Simulation summary

Crystal & Symmetry & Theory & Result \\
\hline
LaTaO4 & C2/c, No. 15 & HSE06 & cell volume 335.5 Å³; number of atoms in the cell 24; volume per atom 13.98 Å³ \\
Sr2CuO3 & Immm, No. 71 & rev-vdW-DF2 & volume of the unit cell (Z = 2) 174.8 Å³ \\